First-principles data

PBE predicts that Sn2HfGeSb4 [Cm] has a unit cell volume (Z = 2) of 588.4 Å³.

LDA gives Rb4PbP2 [R-3m] a unit cell volume (hexagonal axes, 21 atoms) of 824.5 Å³.

r²SCAN predicts that BaCa2Zn2CdIn [R3m] has a unit cell volume (hexagonal axes) of 628.9 Å³ and a number of formula units Z of 3.

r²SCAN+rVV10 predicts that Te2Se [P63mc] has a unit cell volume of 182.8 Å³ and a number of formula units Z of 2.

r²SCAN+D3(BJ) gives C10H7Sb3 [P-1] a unit cell volume of 603.2 Å³ and a number of atoms in the cell of 40.

rev-vdW-DF2 predicts that Bi2Sb2STe5 [P2/m] has a unit cell volume of 322.2 Å³ and a number of formula units Z of 1.

HSE06 gives Ta2Ti3Ir [R-3m] a unit cell volume (hexagonal axes, Z = 3) of 299.0 Å³.

PET-OMAD-S (machine-learned potential) predicts that RbLaS2 [P-3m1] has a unit cell volume of 120.6 Å³ and a number of formula units Z of 1.

SevenNet-l3i5 (machine-learned potential) gives In2Ga2As3Sb [Cm] a unit cell volume of 453.6 Å³ and a number of formula units Z of 2.

r²SCAN gives V5MoN6 [P-6m2] a unit cell volume of 105.8 Å³, a number of atoms in the cell of 12 and a volume per atom of 8.813 Å³.

PBEsol gives CeGa [Cmcm] a unit cell volume (Z = 4) of 192.6 Å³ and a volume per atom of 24.07 Å³.

r²SCAN+rVV10 predicts that Lu2HfH2O4 [P42/nmc] has a unit cell volume of 204.3 Å³ and a number of formula units Z of 2.